Calculated properties

tetragonal tantalum boride (Ta2B) (I4/mcm) was studied in HSE06, where its unit-cell volume (Z = 4) equals 162.7 Å³ and its volume per atom equals 13.56 Å³.
Within r2SCAN, hexagonal barium germanide (BaGe3) (P63/mmc) is found to have a volume of the conventional unit cell (Z = 2) of 208.5 Å³.
orthorhombic palladium platinum sulfide (PdPtS2) (Pmm2) was studied in MACE-MPA-0 (machine-learned potential), where its unit-cell volume (12 atoms) equals 230.4 Å³.
Nb2Mo5 (R-3m) was studied in PBEsol, where its unit cell volume (hexagonal axes, Z = 3) equals 333.7 Å³.
Within GFN1-xTB (tight binding), hexagonal B2NAs (P-6m2) (remark: doubtful: it relaxed to a cell whose proportions differ from the given one's by over 8%) is found to have a cell volume of 49.26 Å³, a number of formula units Z of 1 and a volume per atom of 12.32 Å³.
Within r2SCAN+rVV10, monoclinic Pb2(C2O4)F2 (C2/m) is found to have a unit cell volume (20 atoms) of 289.0 Å³.
Within r2SCAN+D3(BJ)-ATM, rhombohedral intermetallic SrCu2Zn (R-3m) is found to have a cell volume V (hexagonal axes, Z = 3) of 242.7 Å³.
monoclinic Li5GeP3 (C2/m) was studied in r2SCAN+rVV10, where its unit cell volume (Z = 4) equals 592.9 Å³ and its volume per atom equals 16.47 Å³.
Within HSE06+D3, rhombohedral RbYSeS (R3m) is found to have a volume of the unit cell (hexagonal axes, 12 atoms) of 329.2 Å³ and a volume per atom of 27.43 Å³.
Within r2SCAN+U, monoclinic Cu3Mn(PO4)4 (Pm) is found to have a unit-cell volume of 256.8 Å³ and a number of atoms in the cell of 24.
Within PET-OMAD-S (machine-learned potential), Cs-I is found to have a unit cell volume (2 atoms) of 209.0 Å³.
Within PBEsol, tetragonal Hf3TeSe (I4mm) is found to have a conventional cell volume of 218.6 Å³ and a number of atoms in the cell of 10.